PaCmFe4 (P-3m1, no. 164) was studied in DFT-r2SCAN, where its unit cell volume equals 197.0 Å³ and its number of atoms in the cell equals 12.